HfGa2 [I41/amd]
functional: HSE06 + SOC
intrinsic electrical conductivity in the a direction divided by the relaxation time at 300 K: 430 ×10¹⁸ per Ω m s
intrinsic electrical conductivity in the a direction divided by the relaxation time at 600 K: 430 ×10¹⁸ per Ω m s
intrinsic electrical conductivity in the a direction divided by the relaxation time at 900 K: 430 ×10¹⁸ per Ω m s
σ$_{c}$/τ (undoped, 300 K): 260 ×10¹⁸ per Ω m s
σ$_{c}$/τ (undoped, 600 K): 250 ×10¹⁸ per Ω m s
σ$_{c}$/τ (undoped, 900 K): 250 ×10¹⁸ per Ω m s

Ca3Co4Sn4 [I-43m]
functional: r2SCAN
plasma frequency ω$_{p}$: 1.72 eV
root mean square (RMS) electron velocity on the Fermi surface: 1.67 ×10⁵ m/s
resistivity–mean free path product (ρλ): 31.3 ×10⁻¹⁶ Ω m²

Cd$_{4}$Zn$_{2}$STe$_{5}$ [No. 1], substitutional Mg impurity at the Zn site (Mg$_{Zn}$) (site 1 of 2), 1 in 6
functional: PET-MAD-S 1.6 (machine-learned potential)
energy of substitution: -1.0 eV

ZrHTeI [R3m]
functional: r²SCAN+rVV10
bandgap pressure coefficient α$_{P}$: -46.2 meV/GPa
calculated volume deformation potential of the band gap a$_{V}$: 1.41 eV
calculated volume deformation potential of the minimum direct band gap: -0.23 eV
hydrostatic bulk modulus: 30.5 GPa

AuAsO$_{3}$ [No. 12]
functional: r2SCAN
density of states at the Fermi level: 0.030 per eV per atom

PtHg2 [P4/mmm]
functional: r2SCAN
longitudinal sound speed c$_{l}$: 3.06 km s⁻¹
shear-wave speed: 1.40 km s⁻¹
Debye temperature (Θ$_{D}$): 163 K
measured: Debye temperature 167 K (tetragonal, from recoil-free fraction, two-phase HgPt + Hg2Pt sample, 199Hg Mössbauer spectroscopy)

Ti$_{2}$PoO$_{6}$ [No. 5], (001) slab
functional: r2SCAN
remark: perhaps lowered by a distortion
specific surface energy: 0.8 J/m²

Zr$_{2}$Si/Si (110) Schottky contact, with C segregation
functional: r²SCAN with HSE06 band edges
remark: this method failed its lab check
Schottky barrier Φ$_{n}$: 0.35 eV
Schottky barrier Φ$_{p}$: 0.77 eV

LaGe [No. 63]
functional: r2SCAN
density: 6.52 g/cm^3
energy relative to the most stable decomposition products: -12 meV/atom
cohesive energy: 4.85 eV per atom
DOS(E$_{F}$): 0.63 per eV per atom

SrMgCu$_{2}$ [No. 194]
functional: r2SCAN
remark: metallic, and in good metals electrons carry most of the heat
electron thermal conductivity k$_{e}$ at 300 K (WF law): 63 W/(m K)
K/G: 2.41
longitudinal elastic wave velocity (v$_{l}$): 3.90 km s⁻¹
transverse sound velocity: 2.01 km s⁻¹
Debye sound velocity v$_{D}$: 2.25 km s⁻¹
Debye temperature (Θ$_{D}$): 236 K
lower limit of lattice thermal conductivity: 0.55 W/(m K)

Ca3Ag2Al [P4/mmm]
functional: r²SCAN+SOC
ΔH$_{f}$: -0.3 eV per atom

HfTi$_{3}$Fe$_{4}$ [No. 123]
functional: r2SCAN
density of states at the Fermi level: 0.18 per eV per atom

Hf$_{2}$CuSi$_{2}$ [No. 12]
functional: r2SCAN
CIE 1976 lightness: 75
CIELAB a* (+ red, − green): -1
b*: 3
CIELAB chroma: 3

Ca3Ni4In2 [C2/m]
functional: r2SCAN
small-sphere absorption in water over the 400–700 nm range: 23 μm²/μm³
small-sphere absorption in water over the 700–1350 nm range: 6.9 μm²/μm³

CaCu$_{6}$In$_{6}$ [No. 71], (100) slab
functional: r2SCAN
work function Φ: 4.0 eV

BaSrMgSi$_{2}$O$_{7}$ [No. 4]
functional: r2SCAN
magnitude of the Sr quadrupole coupling constant: 27.7 MHz
highest Sr NQR frequency: 4.52 MHz
principal component of the electric field gradient at the magnesium site: 1.84 ×10²¹ V/m²
(V$_{xx}$ − V$_{yy}$)/V$_{zz}$ at the Mg site: 0.03
magnitude of the Mg quadrupole coupling constant: 8.86 MHz
highest Mg NQR frequency: 2.66 MHz

V$_{6}$SiC$_{3}$ [No. 11], substitutional Bi impurity at the Si site (Bi$_{Si}$), 1 in 4
functional: r2SCAN
DOS within ~0.4 eV of E$_{F}$: 0.653 states/eV per atom

Cd$_{4}$ZnTe$_{5}$ [No. 160], substitutional In impurity at the Cd site (In$_{Cd}$), site 3a at 0 0 0.2
functional: r²SCAN+rVV10 with HSE06 band edges
charge-state transition level (1+/0) referenced to the VBM: 1.56 eV
charge-state transition level (1+/0) under the CBM: 0.01 eV

marcasite FeS$_{2}$, S vacancy (V$_{S}$)
functional: r²SCAN with HSE06 band edges
no. of unpaired e⁻ (charge +1): 1
no. of unpaired e⁻ (charge 0): 0.00
no. of unpaired e⁻ (charge -3): 1

film of cubic CoSi (110) on monoclinic As$_{2}$Se$_{3}$ (010)
functional: r²SCAN+rVV10
remark: this method failed a lab check: work of separation
work of separation: 0.821 J/m²

GdFeSc$_{30}$Te$_{16}$Se$_{32}$ [No. 25]
functional: r²SCAN+rVV10
remark: the magnetic order is undecided
net spin moment: 0.1 μ_B/atom

FeTa2Se5 [Cmcm]
functional: r²SCAN+rVV10
electronic density of states N(E$_{F}$) with SO coupling: 0.09 per eV per atom

YFe2C2 [Fddd]
functional: r2SCAN
reflectivity (450 nm): 43 %
reflectivity (550 nm): 54 %
reflectivity (633 nm): 52 %
reflectivity (650 nm): 51 %

CuPt-ordered In$_{2}$AsP [No. 160], substitutional O impurity at the P site (O$_{P}$)
functional: DD-RSH-CAM
charge-state transition level (1+/0) referenced to the VBM: 0.87 eV
charge-state transition level (1+/0) under the CBM: 0.00 eV